Computed values

Compound & Space group & Method & Result \\
\hline
tetragonal intermetallic AgInGa5 & P4/mmm, #123 & r2SCAN meta-GGA & shear modulus 6.5 GPa; Young's modulus 18.8 GPa; Poisson ratio 0.44; density 6.88 g/cm³; hydrostatic bulk modulus 54.6 GPa; universal anisotropy index 2.8 \\
orthorhombic Cs5SiAs3 & Pnma, #62 & r²SCAN+rVV10 & shear modulus 8.3 GPa; Young's modulus 21.6 GPa; Poisson ratio 0.30; density 4.47 g/cm³; hydrostatic bulk modulus 17.5 GPa; universal anisotropy index 0.33 \\
rhombohedral LaFe6Ni2TlSb24 & R-3, #148 & r2SCAN meta-GGA & shear modulus 65 GPa; Young's modulus 158 GPa \\
tetragonal intermetallic AgAu6In2 & P42/mnm, #136 & r2SCAN meta-GGA & shear modulus 20.6 GPa; Young's modulus 58.7 GPa; Poisson ratio 0.42; density 15.4 g/cm³; hydrostatic bulk modulus 126 GPa; universal anisotropy index 1.0 \\
monoclinic zirconium gallium silicide (Zr2GaSi) & P21/m, #11 & r2SCAN meta-GGA & shear modulus 88.6 GPa; Young's modulus 218 GPa; Poisson ratio 0.23; density 6.31 g/cm³; hydrostatic bulk modulus 134 GPa; universal anisotropy index 0.66 \\
monoclinic palladium rhodium telluride (Pd2RhTe4) & C2/m, #12 & r2SCAN meta-GGA & shear modulus 28.8 GPa; Young's modulus 78.2 GPa; Poisson ratio 0.36; density 8.55 g/cm³; hydrostatic bulk modulus 89.7 GPa; universal anisotropy index 0.43 \\
tetragonal intermetallic CsRbIn2Pb2 & P4mm, #99 & r2SCAN meta-GGA & shear modulus 8.2 GPa; Young's modulus 20.8 GPa; Poisson ratio 0.27; density 6.10 g/cm³; hydrostatic bulk modulus 14.3 GPa; universal anisotropy index 1.4 \\
tetragonal intermetallic Nb2MoZn & P4/mmm, #123 & r2SCAN meta-GGA & shear modulus 78.4 GPa; Young's modulus 206 GPa; Poisson ratio 0.31; density 8.79 g/cm³; hydrostatic bulk modulus 183 GPa; universal anisotropy index 0.09 \\
monoclinic LaSiP3 & P21/c, #14 & r2SCAN meta-GGA & shear modulus 37.1 GPa; Young's modulus 92.9 GPa; Poisson ratio 0.25; density 3.90 g/cm³; hydrostatic bulk modulus 62.4 GPa; universal anisotropy index 0.22 \\
orthorhombic scandium tungsten boride (ScW2B4) & Immm, #71 & r2SCAN meta-GGA & shear modulus 241 GPa; Young's modulus 568 GPa \\
monoclinic indium tantalum oxide (InTa3O9) & P21/m, #11 & r²SCAN+rVV10 & shear modulus 67 GPa; Young's modulus 174 GPa \\
orthorhombic intermetallic Mg3Zr5 & Pmm2, #25 & r2SCAN meta-GGA & shear modulus 28.2 GPa; Young's modulus 74.3 GPa; Poisson ratio 0.32; density 4.78 g/cm³; hydrostatic bulk modulus 67.9 GPa; universal anisotropy index 4.8 \\
hexagonal intermetallic Zr3Co2Au3 & P-62m, #189 & r2SCAN meta-GGA & shear modulus 66.6 GPa; Young's modulus 174 GPa; Poisson ratio 0.30; density 11.8 g/cm³; hydrostatic bulk modulus 147 GPa; universal anisotropy index 0.05 \\
tetragonal lanthanum indium germanide (LaIn2Ge) & P4mm, #99 & r2SCAN meta-GGA & shear modulus 34.9 GPa; Young's modulus 87.0 GPa; Poisson ratio 0.24; density 6.98 g/cm³; hydrostatic bulk modulus 55.5 GPa; universal anisotropy index 0.61 \\
CdGeTeO6 & P312 & r2SCAN meta-GGA & shear modulus 60 GPa; Young's modulus 158 GPa \\
monoclinic barium scandium zirconium sulfide (BaSc2ZrS6) & C2/m, #12 & r²SCAN+rVV10 & shear modulus 28 GPa; Young's modulus 69 GPa \\